- Cs2GaSb2 (Pnma, orthorhombic): a photodiode's simulation (drift-diffusion, with HSE06's gap and AMSET on r2SCAN's bands) photodiode 3 dB bandwidth 0.81 GHz, bandwidth × quantum efficiency 0.81 GHz, photodiode saturation current density 39.5 A/cm², quantum efficiency at a wavelength of 670 nm 100 %
- Al32O47 (C2), wavelength: 193, thickness: 2000, diameter: 50, bias: 3, gap: HSE06, bands: semilocal: a photodiode's simulation (drift-diffusion, with HSE06's gap and AMSET on r2SCAN's bands) photodiode 3 dB bandwidth 5.80 GHz, quantum efficiency at a wavelength of 193 nm 100 %, bandwidth × quantum efficiency 5.80 GHz, photodiode saturation current density 558.0 A/cm²